hexagonal TiIrAl [P63/mmc, #194] by r2SCAN → abs. cross section per particle volume (small sphere in water, 400–700 nm) 16 μm²/μm³, abs. cross section per particle volume (small sphere in water, 700–1350 nm) 4.0 μm²/μm³
Zr2NiRhCu2In2 [P-4m2] by r2SCAN → abs. cross section per particle volume (small sphere in water, 400–700 nm) 13 μm²/μm³, abs. cross section per particle volume (small sphere in water, 700–1350 nm) 6.0 μm²/μm³
trigonal La2NF2 [P-3m1, #164] by r2SCAN+rVV10 → abs. cross section per particle volume (small sphere in water, 400–700 nm) 11 μm²/μm³, abs. cross section per particle volume (small sphere in water, 700–1350 nm) 26 μm²/μm³
Ca2MgSi2 [P4/mbm] by r2SCAN → abs. cross section per particle volume (small sphere in water, 400–700 nm) 13 μm²/μm³, abs. cross section per particle volume (small sphere in water, 700–1350 nm) 8.7 μm²/μm³
monoclinic Pd8Al2Ge [C2/m, #12] by r2SCAN → abs. cross section per particle volume (small sphere in water, 400–700 nm) 21 μm²/μm³, abs. cross section per particle volume (small sphere in water, 700–1350 nm) 5.9 μm²/μm³
hexagonal TiTe [P-6m2, #187] by r2SCAN → abs. cross section per particle volume (small sphere in water, 400–700 nm) 12 μm²/μm³, abs. cross section per particle volume (small sphere in water, 700–1350 nm) 5.1 μm²/μm³
tetragonal SrCu2 [I41/amd, #141] by r2SCAN → abs. cross section per particle volume (small sphere in water, 400–700 nm) 28 μm²/μm³, abs. cross section per particle volume (small sphere in water, 700–1350 nm) 6.1 μm²/μm³
tetragonal Zr3Ru2Cu [P4/mmm, #123] by r2SCAN → abs. cross section per particle volume (small sphere in water, 400–700 nm) 14 μm²/μm³, abs. cross section per particle volume (small sphere in water, 700–1350 nm) 4.3 μm²/μm³
La4CuAg [P4/mmm] by r2SCAN → abs. cross section per particle volume (small sphere in water, 400–700 nm) 21 μm²/μm³, abs. cross section per particle volume (small sphere in water, 700–1350 nm) 4.9 μm²/μm³
cubic CoRhCuGe [F-43m, #216] by r2SCAN → abs. cross section per particle volume (small sphere in water, 400–700 nm) 22 μm²/μm³, abs. cross section per particle volume (small sphere in water, 700–1350 nm) 5.0 μm²/μm³
Nd2MgGe2 [P4/mbm] by r2SCAN → abs. cross section per particle volume (small sphere in water, 400–700 nm) 11 μm²/μm³, abs. cross section per particle volume (small sphere in water, 700–1350 nm) 4.3 μm²/μm³
C15 TiCo2 [Fd-3m, #227] by r2SCAN → abs. cross section per particle volume (small sphere in water, 400–700 nm) 11 μm²/μm³, abs. cross section per particle volume (small sphere in water, 700–1350 nm) 3.6 μm²/μm³